With r²SCAN, we obtain for monoclinic GaYSi2O7 (C2, No. 5) a volume of the unit cell (Z = 2) of 250.1 Å³.
With GGA-PBEsol, we obtain for CuInSnO4 (Imma) a volume of the unit cell of 360.7 Å³ and a number of formula units Z of 4.
With HSE06, we obtain for monoclinic KIBr (C2/m, No. 12) a volume of the unit cell of 574.6 Å³ and a number of atoms in the cell of 12.
With r²SCAN, we obtain for tetragonal Ca4PAsO (I4mm, No. 107) a volume of the unit cell of 311.8 Å³, a number of atoms in the cell of 14 and a volume per atom of 22.27 Å³.
Calculations on rhombohedral SnCd4Te5 (R3m, No. 160) with HSE06 yield a volume of the unit cell (hexagonal axes) of 1119 Å³ and a number of atoms in the cell of 30.
With r²SCAN, we obtain for Y3Cu4In7 (C2/m) a volume of the unit cell (Z = 2) of 588.8 Å³.
With r²SCAN, we obtain for cubic Mo2WSc (Fm-3m, No. 225) a volume of the unit cell of 263.4 Å³ and a number of atoms in the cell of 16.
Calculations on inverse perovskite InLa3N with r2SCAN+SOC yield a volume of the unit cell of 135.8 Å³ and a number of atoms in the cell of 5.
Calculations on AgGaSTe (I212121) with r²SCAN yield a volume of the unit cell of 411.5 Å³ and a number of formula units Z of 4.
Calculations on tetragonal ZnAu3Sc4 (P4/mmm, No. 123) with r²SCAN yield a volume of the unit cell of 153.5 Å³ and a number of atoms in the cell of 8.
Calculations on cubic ruthenium ditelluride (RuTe2) (Pa-3, No. 205) with GGA-PBE yield a volume of the unit cell (Z = 4) of 269.7 Å³ and a volume per atom of 22.47 Å³.
Calculations on monoclinic BaCdS2O8 (C2/m, No. 12) with HSE06 yield a volume of the unit cell of 372.2 Å³ and a number of formula units Z of 2.
Calculations on monoclinic Al11Cu10SiO23F (Pm, No. 6) with r2SCAN+U+rVV10 yield a volume of the unit cell (46 atoms) of 452.2 Å³.
Calculations on monoclinic Ta6Hf2SiGe3 (C2, No. 5) with GGA-PBEsol yield a volume of the unit cell of 403.3 Å³ and a number of formula units Z of 2.
Calculations on monoclinic Bi2Sb4SeTe8 (C2/m, No. 12) with rVV10 yield a volume of the unit cell (Z = 2) of 1025 Å³ and a volume per atom of 34.16 Å³.
Calculations on AgBS2 (R3m) with GGA-PBEsol yield a volume of the unit cell (hexagonal axes) of 190.9 Å³ and a number of formula units Z of 3.
Calculations on orthorhombic tungsten trioxide (WO3) (Pbcm, No. 57) with HSE06 yield a volume of the unit cell (Z = 4) of 222.1 Å³.
With HSE06, we obtain for orthorhombic ordered ScZn0.75Cd0.25Sn (Imm2, No. 44) a volume of the unit cell of 495.7 Å³ and a number of atoms in the cell of 24.
Calculations on Rb2CdGeBr6 (R-3) with r2SCAN+rVV10 yield a volume of the unit cell (hexagonal axes, Z = 3) of 966.6 Å³.
With r²SCAN, we obtain for monoclinic TaTiCaNaO6 (Pc, No. 7) a volume of the unit cell (20 atoms) of 228.6 Å³.
With GGA-PBEsol, we obtain for orthorhombic Sn2GeSi5 (Cmm2, No. 35) a volume of the unit cell of 376.9 Å³ and a number of formula units Z of 2.
With r2SCAN+rVV10, we obtain for RbCrCl3 (C2/c) a volume of the unit cell of 1028 Å³ and a number of atoms in the cell of 40.
With MS0, we obtain for orthorhombic Al6IrCo2Ti3 (Cmmm, No. 65) a volume of the unit cell (24 atoms) of 338.7 Å³ and a volume per atom of 14.11 Å³.
Calculations on triclinic TaCsOBrCl3 (P1, No. 1) with r²SCAN yield a volume of the unit cell (7 atoms) of 202.5 Å³.
With GAM, we obtain for orthorhombic Ca2P (Pnnm, No. 58) a volume of the unit cell (6 atoms) of 193.2 Å³ and a volume per atom of 32.21 Å³.
Calculations on orthorhombic Zn3O2S (Imm2, No. 44) with GGA-PBE yield a volume of the unit cell (12 atoms) of 175.3 Å³.
Calculations on rhombohedral RuFrF6 (R-3, No. 148) with HSE12 yield a volume of the unit cell (hexagonal axes, Z = 3) of 485.4 Å³.
Calculations on cubic InMg3C (Pm-3m, No. 221) with r²SCAN yield a volume of the unit cell of 89.06 Å³ and a number of atoms in the cell of 5.
With SG4, we obtain for In3Al3Sb2As4 (P3m1) a volume of the unit cell of 329.4 Å³ and a number of formula units Z of 1.
Calculations on orthorhombic InZnNb4Hf4 (Cmmm, No. 65) with HSE06 yield a volume of the unit cell of 394.4 Å³ and a number of atoms in the cell of 20.
With r2SCANh, we obtain for C14 HfMn2 (P63/mmc) a volume of the unit cell of 205.4 Å³, a number of atoms in the cell of 12 and a volume per atom of 17.12 Å³.
Calculations on trigonal ordered In0.5Ga0.5As (P3m1, No. 156) with GGA-PBE yield a volume of the unit cell of 106.8 Å³ and a number of atoms in the cell of 4.